Q: What does DFT-HSE06 give for Fe2(C2O4)(HPO4)2·4H2O [P21/c]?
A: The theoretical band gap E$_g$ is 4.04 eV.